{"compound": "Ba1 Ca1 Fe1 S6 Sr1", "space_group": "P42/mmc", "method": "HISS", "remark": "another spin order may be lower", "M_tot per f.u. [μ_B]": 3.51}
{"compound": "Zr5RuSb3 (zirconium ruthenium antimonide)", "space_group": "P63/mcm", "method": "DFT (r2SCAN)", "total magnetic moment per formula unit [μB]": 0.00}
{"compound": "Ni7 O24 P6 Tl4", "space_group": "Cm", "method": "r2SCAN+U", "remark": "the magnetic order is undecided", "total magnetic moment per formula unit [μB]": 10.00}
{"compound": "FeNi2Cu", "space_group": "R3m", "method": "DFT (PBEsol)", "remark": "another spin order may be lower", "magnetic moment [μB per formula unit]": 3.34}
{"compound": "TaNi15Si24 (tantalum nickel silicide)", "space_group": "P3m1", "method": "DFT (r2SCAN)", "net moment per formula unit [μB]": 0.00}
{"compound": "Ti3CrN4 (titanium chromium nitride)", "space_group": "Pm-3m", "method": "vdW-DF-C09", "net magnetic moment [μB per formula unit]": 2.31}
{"compound": "UWC2 (uranium tungsten carbide)", "space_group": "Pnma", "method": "DFT (r2SCAN)", "total spin moment per formula unit [μB]": 0.00}
{"compound": "Zr3Rh3Ga", "space_group": "Cmcm", "method": "DFT (r2SCAN)", "total spin moment [μB/formula unit]": 0.00}
{"compound": "Sr3Ti2TcO9", "space_group": "P-3m1", "method": "r2SCAN+U", "magnetic moment per formula unit [μB]": 0.00}
{"compound": "Co2Ni3Pt9", "space_group": "P2/m", "method": "DFT (r2SCAN)", "remark": "the magnetic order is undecided", "magnetic moment [μB per formula unit]": 9.88}
{"compound": "Cs2CdSnSe4", "space_group": "I-42m", "method": "HSEsol", "total spin moment per formula unit [μB]": 0.00}
{"compound": "Fe-Pd-Pt compound Fe2Pd8Pt", "space_group": "Immm", "method": "DFT (r2SCAN)", "magnetic moment per formula unit [μB]": 9.62}
{"compound": "CuB2O4 (copper metaborate)", "space_group": "Pc", "method": "r2SCAN+U", "net magnetic moment [μB per formula unit]": 0.00}
{"compound": "SeF4", "space_group": "P212121", "method": "r2SCAN+D4", "net moment per formula unit [μB]": 0.00}
{"compound": "Na3OsO4 (sodium osmium oxide)", "space_group": "Cmmm", "method": "DFT (r2SCAN)", "net magnetic moment [μB per formula unit]": 1.00}
{"compound": "Y3RuGa3", "space_group": "Cmcm", "method": "DFT (r2SCAN)", "total magnetic moment [μB/formula unit]": 0.00}
{"compound": "B4 Lu1 O12 Sc3", "space_group": "R32", "method": "DFT (PBE)", "total magnetic moment [μB/formula unit]": 0.00}
{"compound": "Li3AgI4 (lithium silver iodide)", "space_group": "P-43m", "method": "HSEsol", "magnetic moment per formula unit [μB]": 0.00}
{"compound": "Ca3Mn2W2O12", "space_group": "P1", "method": "r2SCAN+U", "total magnetic moment per formula unit [μB]": 0.00}
{"compound": "Sc3MgN (scandium magnesium nitride)", "space_group": "Pm", "method": "DFT (r2SCAN)", "total magnetic moment per formula unit [μB]": 0.1}
{"compound": "NaPtGaO4 (sodium platinum gallium oxide)", "space_group": "Imma", "method": "DFT (r2SCAN)", "magnetic moment [μB/formula unit]": 0.00}
{"compound": "Li2BaSi (lithium barium silicide)", "space_group": "R-3m", "method": "r2SCANh", "total spin moment [μB per formula unit]": 0.00}
{"compound": "Ni-Pt compound Ni5Pt2", "space_group": "C2/m", "method": "DFT (r2SCAN)", "magnetic moment per formula unit [μB]": 4.70}
{"compound": "Ag6MnFe2O6 (silver manganese iron oxide)", "space_group": "C2/c", "method": "DFT (r2SCAN)", "magnetic moment [μB per formula unit]": 0.00}
{"compound": "LuScN2 (lutetium scandium nitride)", "space_group": "R-3m", "method": "DFT (r2SCAN)", "net magnetic moment [μB per formula unit]": 0.00}
{"compound": "Mn-Fe-Co-Ni compound Mn2FeCo3Ni6", "space_group": "Pmm2", "method": "DFT (PBE)", "remark": "another spin order may be lower", "total magnetic moment per formula unit [μB]": 16.87}
{"compound": "Fe2CoNiGe8", "space_group": "Immm", "method": "hybrid DFT (HSE06)", "remark": "another spin order may be lower", "total magnetic moment [μB/formula unit]": 1.63}
{"compound": "Mg-Rh-Hg compound Mg4Rh5Hg2", "space_group": "P4/mmm", "method": "DFT (r2SCAN)", "net magnetic moment [μB per formula unit]": 0.00}
{"compound": "Ta2Mo2Se5Te3", "space_group": "P3m1", "method": "N12-SX", "remark": "another spin order may be lower", "total spin moment [μB per formula unit]": 1.00}
{"compound": "La2O2(SO4) (lanthanum oxysulfate)", "space_group": "C2/c", "method": "hybrid DFT (HSE06)", "net moment per formula unit [μB]": 0.00}
{"compound": "ZnSc2O4 (zinc scandium oxide)", "space_group": "Fd-3m", "method": "r2SCAN0", "magnetic moment [μB per formula unit]": 0.00}
{"compound": "N3 P1 Si1", "space_group": "P21", "method": "hybrid DFT (HSE06)", "magnetic moment per formula unit [μB]": 0.00}